DFT results

tetragonal Ru$_3$CuSi$_2$ (P4/mmm, tetragonal) was studied in DFT (PBEsol), where its elastic tensor component C$_{33}$ equals 356.2 GPa, its elastic tensor component C$_{44}$ equals 112.8 GPa, its isotropically averaged Drude plasma energy equals 5.886 eV, its free-carrier plasma energy in the ab plane equals 6.709 eV, its ħω_p,c equals 3.731 eV and its product of resistivity and electron mean free path, averaged over directions equals 7.774 10⁻¹⁶ Ω m². Within r2SCAN + SOC, electrons in Sr8P5F (I-4) is found to have a Seebeck coefficient at 300 K and a carrier concentration of 1e+18 cm⁻³ of -384 μV/K, a Seebeck coefficient at 300 K and a carrier concentration of 1e+19 cm⁻³ of -198 μV/K, a Seebeck coefficient at 300 K and a carrier concentration of 1e+20 cm⁻³ of -69 μV/K and a Seebeck coefficient at 300 K and a carrier concentration of 1e+21 cm⁻³ of -20 μV/K. AgSiF5 (C2/c) was studied in r2SCAN meta-GGA, where its electric field gradient V$_{zz}$ at Ag equals -1.26 ×10²¹ V/m², its EFG asymmetry parameter η at the Ag site equals 0.28, its electric field gradient V$_{zz}$ at Si equals 5.88 ×10²¹ V/m² and its EFG asymmetry parameter η at the Si site equals 0.03. Within r2SCAN+rVV10 with HSE06 band edges, a Zr(0001) contact to 1L WS$_2$ (remark: this method failed a lab check: a barrier's change between two contacts, against spectra) is found to have an electron Schottky barrier of 0.772 eV and a hole Schottky barrier of 1.295 eV. Within r2SCAN meta-GGA, trigonal MgPtTeO$_6$ (P$\bar{3}$1c, trigonal) is found to have an O c-axis RMS displacement at 298 K of 0.077 angstrom and a root mean square atomic displacement (O, ⊥ c, 298 K) of 0.070 angstrom. The Mössbauer hyperfine parameters of 119Sn in hexagonal La$_5$Sn$_3$Br (P6$_3$/mcm, hexagonal) was studied in r2SCAN meta-GGA, where its δ$_{IS}$ (Sn, rel. to CaSnO$_3$ or SnO$_2$) equals 1.87 mm/s, its QS(Sn) equals -0.72 mm/s, its electric field gradient V$_{zz}$ at Sn equals 8.65 ×10²¹ V/m² and its EFG asymmetry parameter η at the Sn site equals 0.01. Fe on Na's site in CsNaTe (P4/nmm) (in the growth that favours it most) was studied in r2SCAN+rVV10 with HSE06 band edges, where its formation energy in the +2 charge state with the Fermi level at the valence band maximum equals -0.61 eV, its formation energy in the +1 charge state with the Fermi level at the valence band maximum equals -0.20 eV and its formation energy in the 0 charge state with the Fermi level at the valence band maximum equals 1.72 eV. Within r2SCAN meta-GGA, orthorhombic LiSrTa$_2$O$_6$(OH) (Ama2, orthorhombic) (remark: has imaginary modes) is found to have a frequency of the most unstable phonon mode of -51 cm-1, a largest phonon frequency in the Brillouin zone of 3684 cm-1 and a highest LO phonon frequency at Γ of 3684 cm-1. Within r2SCAN shifted to the HSE06 gap, V9S8 (P1) is found to have a n at 589 nm along the indicatrix axis 9° from the crystallographic c axis of 3.82, a n (λ = 589 nm, E at 31° to a) of 3.81 and a RI at 589 nm (vibration direction 40° from b) of 3.90. triclinic CuNi$_2$TeO$_6$ (P1, triclinic) was studied in r2SCAN+U, where its mean local plus induced spin moment per Cu atom equals 1 μB. rocksalt RbI was studied in a fit to the RPA's screening (on r2SCAN's bands), where its inverse screening length equals 1.13 Å⁻¹. A $\mathrm{Cl_{O}}$ center in triclinic Au$_3$ScO$_6$ (P$\bar{1}$, triclinic) (site 2i at 0.24 0.69 0.15) was studied in r2SCAN with HSE06 band edges, where its zero-phonon energy for hole capture at a centre of charge 0 equals 1.72 eV, its E$_{rel}$ (h⁺ capture at q = 0) equals 0.33 eV, its mean phonon energy ħω for hole capture at q = 0 equals 58 meV and its emission maximum assuming radiative hole capture by a center of charge 0 equals 1.39 eV. tetragonal BaMg$_4$GeSi$_2$ (P4/mmm, tetragonal) was studied in HISS+SOC, where its theoretical band gap E$_g$ equals 0.00 eV. orthorhombic Ir$_6$Zn$_3$Al$_2$Ga (Immm, orthorhombic) (+3.6% shear strain between [001] and [010]) was studied in SevenNet-l3i5 (machine-learned potential) (remark: without LO-TO splitting), where its ω$_{max}$(Γ) equals 331 cm-1. Within r2SCAN+rVV10, the (12$\bar{3}$2) surface plane of trigonal Na$_6$LiSc$_{14}$As$_7$S$_{14}$ (P$\bar{3}$, trigonal) is found to have a surface IP of 4.48 eV. Te on Li's site in LiVO2(TeO3) (P212121) was studied in r2SCAN with HSE06 band edges, where its free-to-bound emission linewidth at 300 K (hole capture in charge state +2) equals 0.64 eV.